Simulation summary

Q: What does r²SCAN give for ScMgRh4 [F-43m]?
A: The heat of formation is -0.53 eV per atom.

Task: estimate the r²SCAN result for the Pt 4f level in GaPt5P [P4/mmm, No. 123] (reference: platinum, in space group 225).
Answer: binding energy relative to the Fermi level 71.97 eV, core-level shift 0.90 eV, initial-state BE shift 0.27 eV and core-level shift due to final-state effects 0.63 eV

Q: What does r2SCAN+rVV10 give for Fm-3m Pt(111) on P63/mmc Co(10-11), fit 4?
A: The work of separation W_sep is 4.96 J/m^2, the shortest interatomic distance across the interface is 2.45 Å and the contact potential difference is 1.03 eV.

Task: estimate the r²SCAN result for the (110) surface of Sr6NbO8 [Fm-3m] (ending in half a plane of Sr over 2 O).
Answer: isotropic surface stress f (tensile positive) 0.3 N/m

Task: estimate the r²SCAN result for green phase CuSm2BaO5.
Answer: shear modulus G 64.1 GPa, Young's modulus E 164 GPa, Poisson coefficient 0.28, density ρ 7.44 g/cc, incompressibility K 124 GPa and AU 0.27

Task: estimate the r²SCAN result for NaCrSe2O8 [C2/m, No. 12].
Answer: magnetic moment 0.00 μB/atom

Q: What does r²SCAN give for Fe2AgS3 [P2_1/c, No. 14]?
A: The distance between the nearest iron and sulfur atoms is 2.23 Å and the distance between the nearest silver and sulfur atoms is 2.50 Å.

Task: estimate the r²SCAN result for scandium tellurate [P321, No. 150] (temperature: 600 K).
Answer: lattice thermal conductivity (κl) along [100] 3.7 W/m·K, κL along b 3.7 W/m·K and κL along c 4.1 W/m·K